Computed values

alpha-MoSi2 [I4/mmm], Si migration by the vacancy mechanism, path: the easiest that leads in all three directions by r²SCAN on a learned potential's paths → energy barrier for 3D migration 1.35 eV
hocartite (Ag$_{2}$FeSnS$_{4}$), migration of the silver interstitial, ion charge: 1, path: the easiest that leads in all three directions by r²SCAN on a learned potential's paths → energy barrier for 3D migration 0.34 eV